According to DFT (PBEsol), ZnCdMg<sub>2</sub>Se<sub>4</sub> [R3m] has an energy of formation of -0.90 eV per atom.
At the r²SCAN+rVV10 with HSE06 band edges level, a substitutional Cl impurity at the Se site (Cl<sub>Se</sub>) in GaSe<sub>2</sub> [P1] (1a site (0.5, 0.89, 0.24), most favorable growth conditions for the defect) shows a formation energy with Fermi level in mid gap of 1.14 eV.